With r2SCAN with HSE06 band edges, we obtain for interstitial O in Sr3Ga2O6 [I4/mmm] (in the growth that favours it most) (remark: further charges may be stable) an E_f(q = 0, E_F = E_VBM) of 2.25 eV, an E_f(q = -1, E_F = E_VBM) of 2.34 eV and an E_f(q = -2, E_F = E_VBM) of 3.20 eV.

With r2SCAN with HSE06 band edges, we obtain for Cl on S's site in CoSbS3 [Pnma] (site 4c at 0.18 0.25 0.49, in the growth that favours it most) an E_f(q = +1, E_F = E_VBM) of 0.10 eV and an E_f(q = 0, E_F = E_VBM) of 1.15 eV.

With r2SCAN with HSE06 band edges, we obtain for an O vacancy (VO) in Cu3Ta7O19 [P6_3/m, hexagonal] (4e position (0, 0, 0.16), grown under conditions most conducive to this defect) (remark: further charges may be stable) an E_f(q = +2, E_F = E_VBM) of -0.08 eV, an E_f(q = +1, E_F = E_VBM) of 1.42 eV and an E_f(q = 0, E_F = E_VBM) of 3.19 eV.

With r2SCAN with HSE06 band edges, we obtain for the H interstitial (H(i)) in Ca2MgO3 [P-3m1, trigonal] (under the most favorable growth conditions for the defect) an E_f(q = +1, E_F = E_VBM) of -1.45 eV and an E_f(q = -1, E_F = E_VBM) of 6.37 eV.